DFT results

Compound & Method & Remark & Result \\
\hline
cubic TbZn(100) deposited on cubic KF(100) & r2SCAN+rVV10 & this method failed a lab check: work of separation & work of separation 0.423 J/m² \\
rhombohedral RbLuS$_{2}$(10$\bar{1}$1) deposited on cubic Si(100) & r2SCAN+rVV10 & - & work of separation 1.04 J/m²; shortest distance across 2.19 Å; interface dipole -2.45 eV \\
cubic Ni(111) deposited on orthorhombic TiSi(001), coincidence cell 3 & r2SCAN+rVV10 & - & work of separation 3.66 J/m²; shortest distance across 2.20 Å; contact potential 0.986 eV \\
TiAl(101)/V-terminated V$_{3}$Si(001) interface & r2SCAN+rVV10 & - & work of separation 3.79 J/m²; work of adhesion (at most twice the metal's surface energy) 3.79 J/m²; contact angle 32 degrees; spacing 1.72 Å \\
monoclinic Ta$_{2}$O$_{5}$(110) deposited on orthorhombic PtO$_{2}$(100) & r2SCAN+rVV10 & - & work of separation 1.37 J/m²; shortest distance across 2.00 Å; interface dipole -0.697 eV \\
orthorhombic NdBO$_{3}$(101) deposited on orthorhombic ZrO$_{2}$(100) & r2SCAN+rVV10 & - & work of separation 1.53 J/m²; shortest distance across 1.55 Å; interface dipole -1.26 eV \\
rhombohedral InF$_{3}$(01$\bar{1}$2) deposited on cubic AlP(110) & r2SCAN+rVV10 & - & work of separation 1.28 J/m²; shortest distance across 1.74 Å; interface dipole -0.222 eV \\
trigonal MgCl$_{2}$(0001) deposited on rhombohedral CrCl$_{3}$(0001) & r2SCAN+rVV10 & - & work of separation 0.219 J/m²; shortest distance across 3.67 Å; interface dipole -0.0375 eV \\